Simulation summary

- rhombohedral lanthanum aluminium oxide (space group R-3c), Mg_Al-Mg_Al pair: HSE06 (remark: the host may rearrange around Mg_Al–Mg_Al(0); a level of Mg_Al–Mg_Al may be missing) total magnetic moment in charge state 0 0 Bohr magnetons
- rutile SnO2 (space group P42/mnm), Al on Sn's site next to N on O's site: HSE06 (remark: Al_Sn–N_O(+3) has rearranged away from the named sites) total magnetic moment in charge state +3 1 Bohr magnetons
- monoclinic zirconium(IV) oxide, V_Zr-V_O pair: HSE06 (remark: the host may rearrange around v_O–v_Zr(+1)) total magnetic moment in charge state +1 1 Bohr magnetons
- ordered Hf0.5Zr0.5O2 (space group Pc), W_Hf-Mg_Hf pair, ordered alloy structure: HSE06 (remark: the host may rearrange around Mg_Hf–W_Hf(+3)) total magnetic moment in charge state +3 1 Bohr magnetons